{"compound": "Rb2TlAsF6", "space_group": "#146", "method": "r²SCAN", "E above hull [meV atom⁻¹]": 59, "cohesion energy [eV/atom]": 3.64, "density ρ [g/cm3]": 4.73, "ΔE_f with SOC [eV/atom]": -2.450}